First-principles data

## Mn₂CoGa (Imm2)
r²SCAN results
root-mean-square displacement of Mn along one axis at 0 K: 0.041 Å
root-mean-square displacement of Co along one axis at 0 K: 0.041 Å
root-mean-square displacement of Ga along one axis at 0 K: 0.041 Å

## YSc₂AlS₆ (R3)
r²SCAN results
root-mean-square displacement of Y along one axis at 0 K: 0.041 Å
root-mean-square displacement of Sc along one axis at 0 K: 0.047 Å
root-mean-square displacement of Al along one axis at 0 K: 0.055 Å
root-mean-square displacement of S along one axis at 0 K: 0.052 Å